Calculated properties

| crystal | space group | method | net magnetic moment μ [Bohr magnetons per atom] |
|---|---|---|---|
| MgNiO$_2$ (magnesium nickel oxide) | Imma | r2SCAN+U | 0.00 |